First-principles data

compound & symmetry & functional & result \\
\hline
CaFeN₃Si & No. 9 & r2SCAN meta-GGA & cell volume 291.1 Å³; number of formula units Z 4; volume per atom 12.13 Å³ \\
Se₆Sn₂Zr & No. 162 & r2SCAN+rVV10 & cell volume V (9 atoms) 239.8 Å³; volume per atom 26.65 Å³ \\
AlB₂Ir₅Sc₂ & No. 127 & r2SCAN meta-GGA & unit-cell volume 265.0 Å³; number of atoms in the cell 20 \\
CuO₂Rb & No. 15 & r2SCAN meta-GGA & cell volume 315.6 Å³; number of atoms in the cell 16 \\
Au₃MgTi₂ & No. 123 & mBEEF & cell volume V 100.8 Å³; number of atoms in the cell 6 \\
La₃₁Pb & No. 221 & r2SCAN meta-GGA & unit cell volume 1162 Å³; number of formula units Z 1 \\
AlFeSi & No. 12 & MACE-MPA-0 (machine-learned potential) & cell volume 164.8 Å³; number of formula units Z 4; volume per atom 13.74 Å³ \\
BaHf₂O₆Sr & No. 123 & DFT (PBEsol) & unit cell volume 140.0 Å³; number of formula units Z 1 \\
Ag₃Al₂Zn₃ & No. 189 & DFT (PBEsol) & conventional cell volume 126.8 Å³; number of formula units Z 1 \\
SeTi₃ & No. 167 & DFT (PBEsol) & unit cell volume (hexagonal axes) 435.4 Å³; number of atoms in the cell 24 \\
WV & Pm-3m & r2SCAN meta-GGA & cell volume (Z = 1) 28.83 Å³ \\
Ag₂SbZn & No. 12 & r2SCAN+rVV10 & cell volume V 3059 Å³; number of atoms in the cell 160; volume per atom 19.12 Å³ \\
CuS₃Sr₂ & No. 71 & HSE06 hybrid DFT & volume of the unit cell 283.7 Å³; number of atoms in the cell 12 \\
CaIrZn₂ & No. 63 & HSEsol+SOC & volume of the conventional unit cell 304.1 Å³; number of atoms in the cell 16 \\
Ag₄Cu & No. 71 & DFT (PBEsol) & unit-cell volume (Z = 2) 156.6 Å³ \\
ordered Sn₀.₅Si₀.₅O₂ & No. 65 & PET-OMat-S (machine-learned potential) & cell volume V 122.6 Å³; number of atoms in the cell 12 \\
HfMoTaW & No. 6 & r2SCAN meta-GGA & volume of the unit cell (4 atoms) 69.95 Å³; volume per atom 17.49 Å³ \\
CsCl-type MnRh & - & revPBE & unit-cell volume (Z = 1) 28.61 Å³ \\
Sn2Te3 & Pnma & HSEsol & volume of the unit cell 629.2 Å³; number of formula units Z 4 \\
Mo₃Sb₂Ta₃ & No. 155 & HISS & unit cell volume (hexagonal axes, Z = 3) 406.6 Å³ \\
Mg₃Se₂Te & No. 156 & DFT (PBEsol) & unit-cell volume 170.5 Å³; number of atoms in the cell 6 \\
Mo₂Se₈TaW & No. 187 & PBE+D3(BJ) & cell volume 241.9 Å³; number of formula units Z 1; volume per atom 20.16 Å³ \\
CaH₈Mg₂Os & No. 164 & r2SCAN meta-GGA & cell volume V (Z = 1) 115.7 Å³ \\
HfSn₆V₆ & No. 191 & r2SCAN meta-GGA & unit cell volume (Z = 1) 236.1 Å³ \\